{"formula": "Mg3NiO4", "sg": "Pm-3m, no. 221", "case": "neutral V_Ni, in the nickel-rich limit", "xc": "r2SCAN+U", "energy of formation [eV]": 3.8}
{"formula": "MoN7Ti4Zr2", "sg": "P-1, no. 2", "case": "neutral V_Ti (site 2 of 2), vs. pure elements, 42 atoms/cell", "xc": "LDA", "remark": "doubtful: it includes the strain energy of another functional's geometry", "energy of formation [eV]": 3.4}
{"formula": "Cu7Pt5", "sg": "C2/m, no. 12", "case": "neutral V_Pt (site 2 of 3), Pt-rich case, periodic cell with 36 atoms", "xc": "HSE06", "remark": "doubtful: it includes the strain energy of another functional's geometry", "energy of formation [eV]": 1.5}
{"formula": "Ta10Nb3", "sg": "P-1", "case": "neutral Nb vacancy (site 2 of 2), 26-atom cell, Ta-rich", "xc": "MACE-MPA-0 (machine-learned potential)", "energy of formation [eV]": 2.8}
{"formula": "Ca3In2O12Si3 garnet", "case": "neutral V_O, in the oxygen-rich limit", "xc": "r²SCAN", "energy of formation [eV]": 5.8}
{"formula": "AsGa7P4Sb2", "sg": "Cm, no. 8", "case": "neutral Li_i, vs. pure elements, 28 atoms/cell", "xc": "WC", "remark": "doubtful: it includes the strain energy of another functional's geometry", "energy of formation [eV]": 0.3}
{"formula": "BiTi7", "sg": "I4/mmm, no. 139", "case": "neutral V_Ti (next to 4 Bi and 8 Ti), Bi-rich case, periodic cell with 32 atoms", "xc": "r2SCAN+SOC", "remark": "doubtful: it includes the strain energy of another functional's geometry", "energy of formation [eV]": 0.3}
{"formula": "BiGe2Sb3Te8", "sg": "Cm, no. 8", "case": "neutral V_Te (site 7 of 8), vs. pure elements, 42 atoms/cell", "xc": "LDA", "remark": "doubtful: it includes the strain energy of another functional's geometry", "energy of formation [eV]": 1.8}